Computed values

MgCd2Zn5Te8 (P3m1); PET-MAD-S 1.6 (machine-learned potential); cell volume V (16 atoms) 491.9 Å³
Cu2HgSiSe4 (C2); GGA-PBE; cell volume V (Z = 2) 375.4 Å³; volume per atom 23.46 Å³
CdInNH2 (P-6m2); rev-vdW-DF2; cell volume V 79.23 Å³; number of formula units Z 1; volume per atom 15.85 Å³
BaBi2PdO5 (P4/mbm); r²SCAN; cell volume V 270.9 Å³; number of atoms in the cell 18; volume per atom 15.05 Å³
bcc Co; PET-OMat-S (machine-learned potential); cell volume V (2 atoms) 22.01 Å³; volume per atom 11.00 Å³
rock-salt LuN; OFR2; cell volume V (8 atoms) 104.8 Å³; volume per atom 13.10 Å³
CsLi3Cd2Se4 (P-3m1); r²SCAN; cell volume V (10 atoms) 251.1 Å³
Cu3TaTe2Se2 (Cmm2); PET-OMat-S+D3(BJ) (machine-learned potential); cell volume V (Z = 2) 368.9 Å³; volume per atom 23.05 Å³
CuAl7 (Pmmm); GAM; cell volume V 120.0 Å³; number of atoms in the cell 8
AlSnSe3 (P-31m); r²SCAN+D3(BJ); cell volume V 254.3 Å³; number of formula units Z 2
IrIn31Sb32 (Cm); r²SCAN; cell volume V 4474 Å³; number of atoms in the cell 128
Al2W2TeO12 (Cmm2); r²SCAN; cell volume V 364.8 Å³; number of atoms in the cell 34; volume per atom 10.73 Å³
ZnRhF6 (R-3); GGA-PBEsol; cell volume V (hexagonal axes) 295.5 Å³; number of formula units Z 3; volume per atom 12.31 Å³
CoNiSi4 (C2/m); GGA-PBEsol; cell volume V (Z = 4) 303.4 Å³; volume per atom 12.64 Å³
SnBr2 (P-3m1); rev-vdW-DF2; cell volume V 102.0 Å³; number of formula units Z 1
NaHgP (P4/nmm); GGA-PBEsol; cell volume V 131.8 Å³; number of formula units Z 2
SrCa3Al4O10 (P1); SevenNet-0 (machine-learned potential); cell volume V 215.0 Å³; number of formula units Z 1
Mg2Zn3Se5 (Imm2); SevenNet-0+D3(BJ) (machine-learned potential); cell volume V 479.5 Å³; number of formula units Z 2
AgAlSe2 (P-4m2); GGA-PBEsol (remark: doubtful: it relaxed to a cell whose proportions differ from the given one's by over 8%); cell volume V 96.32 Å³; number of formula units Z 1
ZrCrN2 (P-6m2); GGA-PBE (remark: not the ground state); cell volume V (Z = 1) 51.41 Å³; volume per atom 12.85 Å³
Ta3NbSi4 (Pmmm); GGA-PBEsol; cell volume V 133.7 Å³; number of atoms in the cell 8; volume per atom 16.72 Å³
CaAgAsO4 (Cmcm); GGA-PBEsol; cell volume V 383.2 Å³; number of formula units Z 4; volume per atom 13.69 Å³
GeSi7 (Amm2); GGA-PBEsol; cell volume V 327.1 Å³; number of atoms in the cell 16
NaNbO2 (P6_3/mmc); GGA-PBEsol; cell volume V 86.48 Å³; number of formula units Z 2
Ba2SH2 (P-3m1); HSE; cell volume V 128.5 Å³; number of atoms in the cell 5
La2W4PbSiGe2C2 (I4mm); GGA-PBEsol; cell volume V (Z = 2) 413.8 Å³
MgScCu3Ag (R3m); r²SCAN; cell volume V (hexagonal axes) 279.1 Å³; number of atoms in the cell 18
TaNb2WS8 (Pmm2); r²SCAN+D3(BJ); cell volume V (12 atoms) 229.6 Å³
Y2Mo4Cu3C3 (C2/c); r²SCAN; cell volume V (48 atoms) 678.7 Å³; volume per atom 14.14 Å³
AgCuIn2Se2Te2 (C2); MACE-MPA-0 (machine-learned potential); cell volume V 482.3 Å³; number of formula units Z 2
Rb2SbSnH (P2_1/m); r²SCAN; cell volume V 353.9 Å³; number of formula units Z 2
Pb4HgSSe4 (R3m); HSE; cell volume V (hexagonal axes, 30 atoms) 1090 Å³